DFT results

formula & space group & system & functional & remark & result \\
\hline
ordered TlGa$_{0.5}$Al$_{0.5}$Te$_{2}$ (110) & I$\bar{4}$2m & - & r2SCAN+rVV10 & - & surface ionisation energy 4.61 eV \\
cesium protactinium plutonium selenide (Cs$_{2}$PaPu$_{2}$Se$_{6}$) & C2/m & - & r2SCAN+rVV10 shifted to the HSE06 gap & - & calculated optical absorption onset relative to E$_{g}$ 0.00 eV; direct absorption edge (α = 10 μm⁻¹) 2.23 eV; direct contribution to the absorption coefficient at 589 nm 0.00 per μm; ideal solar cell efficiency for a 0.5 μm thick absorber with direct absorption only 10.9 % \\
Ca-Ag-Au-Ga compound CaAgAuGa$_{2}$ & Imm2 & - & r2SCAN meta-GGA & - & unscreened intraband plasma energy 5.94 eV; minimum unscreened plasma energy over polarizations 5.55 eV; position of the lowest plasmon resonance 11.50 eV; negative of the ratio of the real to the imaginary part of the permittivity at 633 nm 0.40; solar-weighted absorptance of an optically thick sample 33 %; luminous transmittance T$_{lum}$ for a 10 nm thin film 24 % \\
titanium ruthenium silicide (TiRuSi) & Pnma & (100) surface, top layer Ti, then Ru & r2SCAN meta-GGA & - & surface energy σ 2.51 J/m2 \\
BaRh2Ga5 & Immm & - & r2SCAN meta-GGA & - & single-crystal elastic constant C11 106 GPa; single-crystal elastic constant C12 44.5 GPa; single-crystal elastic constant C13 4.1 GPa; single-crystal elastic constant C22 113 GPa; single-crystal elastic constant C23 27.4 GPa; single-crystal elastic constant C33 65.9 GPa \\
InAl7N8 & Cm & at 300 K & r2SCAN meta-GGA & - & κ$_{lat}$ (a axis) 83 W m⁻¹ K⁻¹; b-axis lattice thermal conductivity 93 W m⁻¹ K⁻¹; κ$_{L}$ along c 89 W m⁻¹ K⁻¹ \\
In4 N12 P6 S1 & Cm & - & HSE06 hybrid DFT & - & calculated lowest direct bandgap 1.73 eV; calculated SOC-corrected band gap 1.52 eV \\
As1 In1 S3 & Cmc2$_{1}$ & - & r2SCAN+SOC & The undoped crystal's own electrons and holes change the coefficient by 10 μV/K or more up to 10¹⁸ per cm³ at 900 K, and the second set's often at heavier doping and lower temperature too. Those values hang on the gap, and on giving electrons and holes the same relaxation time. r2SCAN usually makes a gap too narrow. HSE06 gives these bands a gap of 1.48 eV & S$_{undoped}$(600 K) -288 μV K⁻¹; S$_{undoped}$(900 K) -206 μV K⁻¹ \\